compound  symmetry  method  result
BaSrCu2P2  P-3m1  PBEsol+D3(BJ)  volume of the unit cell (6 atoms) 122.9 Å³
Mg5Se2S2Te  Cm  PBEsol  cell volume 404.2 Å³; number of formula units Z 2
Ga₃InP₂Sb₂  P3m1  PBEsol  volume of the unit cell 204.4 Å³; number of atoms in the cell 8; volume per atom 25.56 Å³
SnZrS₃Se  P3m1  PET-OMat-S+D3(BJ) (machine-learned potential)  cell volume (6 atoms) 138.1 Å³
TaMoRuCo  Pmmm  PBEsol  cell volume 56.07 Å³; number of formula units Z 1; volume per atom 14.02 Å³
Pb₃C₂Ge  Cmc2₁  PBEsol  conventional cell volume 523.0 Å³; number of formula units Z 4
Mg3Y3Ir2Au  P-62m  PET-MAD-S 1.6 (machine-learned potential)  unit cell volume 189.1 Å³; number of atoms in the cell 9
PtS2  R-3m  r2SCAN+D4  conventional cell volume (hexagonal axes) 179.8 Å³; number of formula units Z 3